Calculated properties

formula; symmetry; method; remark; result
HfSeI; P42/mmc, No. 131; r2SCAN+rVV10; -; "conventional cell volume 325.9 Å³; number of atoms in the cell 12; volume per atom 27.16 Å³"
InB3N4; Pmm2, No. 25; PBE+D3(BJ); -; "conventional cell volume 91.19 Å³; number of atoms in the cell 8; volume per atom 11.40 Å³"
TiNiCuAl; P63mc, No. 186; HSE06 hybrid DFT; -; "conventional cell volume 107.8 Å³; number of atoms in the cell 8"
Ti2Ru3Al; P4/mmm, No. 123; PET-OMat-S (machine-learned potential); -; conventional cell volume (6 atoms) 85.61 Å³
Ta2MoOs; Fm-3m, No. 225; DFT-LDA; -; "conventional cell volume 250.6 Å³; number of atoms in the cell 16; volume per atom 15.66 Å³"
CuAsF5; P21, No. 4; r2SCAN+rVV10; -; conventional cell volume (Z = 2) 188.3 Å³
Mg7Ga5; C2/m; r2SCAN meta-GGA; -; "conventional cell volume 471.8 Å³; number of atoms in the cell 24"
ZrAuCuZn; F-43m, No. 216; DFT-LDA; -; "conventional cell volume 246.3 Å³; number of formula units Z 4; volume per atom 15.39 Å³"
cotunnite-type strontium hydride; -; r2SCAN meta-GGA; -; conventional cell volume (Z = 4) 178.2 Å³
vanadium aluminum carbide MAX phase; -; MACE-MPA-0 (machine-learned potential); -; "conventional cell volume 96.57 Å³; number of formula units Z 2"
B2 AuMn; -; DFT (PBEsol); not the ground state; conventional cell volume (2 atoms) 31.78 Å³
Cu5Sn; P2/m, No. 10; HSE12s+SOC; -; "conventional cell volume 82.42 Å³; number of atoms in the cell 6"
Ag2CuNTe4; P-421m, No. 113; PET-MAD-S 1.6 (machine-learned potential); -; "conventional cell volume 408.9 Å³; number of formula units Z 2"
BiSb3As4Se4; Cm, No. 8; PET-MAD-S 1.6+D3(BJ) (machine-learned potential); -; "conventional cell volume (Z = 2) 633.4 Å³; volume per atom 26.39 Å³"
YbZn2P2; P-3m1, No. 164; HSE06 hybrid DFT; -; "conventional cell volume 96.07 Å³; number of formula units Z 1; volume per atom 19.21 Å³"
La4AsTe3; Cmmm, No. 65; r2SCAN meta-GGA; -; "conventional cell volume 530.7 Å³; number of atoms in the cell 16"
ordered AlSb0.25As0.75; P3m1, No. 156; r2SCAN meta-GGA; -; "conventional cell volume 195.6 Å³; number of atoms in the cell 8"
Sn2Pb6Se6TeS; Imm2; PET-OMat-S (machine-learned potential); -; "conventional cell volume 959.6 Å³; number of formula units Z 2"
Si9C9F; P-3m1, No. 164; r2SCAN+rVV10; -; conventional cell volume (Z = 2) 397.9 Å³
Mo6CuPt; Pm-3; AM05; -; "conventional cell volume (Z = 1) 118.5 Å³; volume per atom 14.81 Å³"
CaScCu2Ge2; P-3m1, No. 164; MACE-MPA-0 (machine-learned potential); -; "conventional cell volume 111.6 Å³; number of formula units Z 1; volume per atom 18.61 Å³"
CaLa2Au3; Cmmm, No. 65; r2SCAN meta-GGA; -; conventional cell volume (12 atoms) 310.8 Å³
Ba2CaCdC4O12; Pm; DFT (PBEsol); -; "conventional cell volume (20 atoms) 259.8 Å³; volume per atom 12.99 Å³"
Fe2Ru9Pd; P4/mmm; DFT (PBEsol); -; "conventional cell volume 155.6 Å³; number of atoms in the cell 12; volume per atom 12.97 Å³"
ordered Ta0.5Nb0.5N; P-6m2, No. 187; r2SCAN+D3(BJ)-ATM; -; "conventional cell volume 42.27 Å³; number of atoms in the cell 4"
Ti2Pt3AuAl14; P4mm, No. 99; r2SCAN meta-GGA; -; conventional cell volume (Z = 1) 333.4 Å³
Ba2AgIn4Sn3; P-4m2; r2SCAN meta-GGA; -; "conventional cell volume 303.8 Å³; number of atoms in the cell 10"
La4In3GaO12; P-1, No. 2; HSE06 hybrid DFT; -; "conventional cell volume 270.2 Å³; number of atoms in the cell 20; volume per atom 13.51 Å³"
LiC; F-43m; DFT (PBEsol); -; "conventional cell volume (8 atoms) 102.3 Å³; volume per atom 12.79 Å³"
hcp thulium; -; PBE+D3; -; conventional cell volume (2 atoms) 58.28 Å³
Ba2BiSbO5; P21, No. 4; DFT (PBEsol); -; conventional cell volume (18 atoms) 320.4 Å³
BaZnIn3; I4mm, No. 107; r2SCAN+SOC; -; "conventional cell volume 273.9 Å³; number of atoms in the cell 10"